DFT results

Compound & Symmetry & Functional & Result \\
\hline
SnSi3Ge4 & P-43m & DFT-LDA & cell volume (8 atoms) 179.4 Å³ \\
LaY$_2$Ni$_2$Au$_2$ & P$\bar{1}$ & HSE06 hybrid DFT & cell volume (14 atoms) 308.9 Å³ \\
In2Pd3Tm & No. 164 & GGA-PBE & cell volume (6 atoms) 112.6 Å³; volume per atom 18.76 Å³ \\
YNi$_3$ & R$\bar{3}$m & GGA-PBE & cell volume (hexagonal axes) 522.4 Å³; number of atoms in the cell 36 \\
TlInS & Cmcm & HSE06 hybrid DFT & cell volume (Z = 4) 349.3 Å³ \\
pyroxene NaMnGe$_2$O$_6$ & - & PBE+U & cell volume (Z = 4) 487.2 Å³ \\
LaAu$_2$Ge$_2$ & I4/mmm & MS2 & cell volume (10 atoms) 203.3 Å³ \\
Sc4Al2N & Cmmm & r2SCAN+rVV10 & cell volume 249.2 Å³; number of atoms in the cell 14 \\
Y$_5$Ir$_2$Te$_2$ & Cmce & r2SCAN+rVV10 & cell volume (36 atoms) 930.2 Å³ \\
K$_3$AgS$_2$ & R$\bar{3}$c & r2SCAN+rVV10 & cell volume (hexagonal axes, Z = 6) 1117 Å³ \\
double perovskite Ba$_2$MgWO$_6$ & - & PET-OMAD-S (machine-learned potential) & cell volume 528.4 Å³; number of atoms in the cell 40; volume per atom 13.21 Å³ \\
RbNaZn$_3$O$_4$ & Cm & r2SCAN meta-GGA & cell volume 247.5 Å³; number of formula units Z 2 \\